DFT results

Formula, Symmetry, Functional, Remark, Unit cell volume (6 atoms) [Å³], Volume per atom [Å³]
Hf4VRu, P4/mmm, SevenNet-0 (machine-learned potential), not the ground state, 114.0, 19.00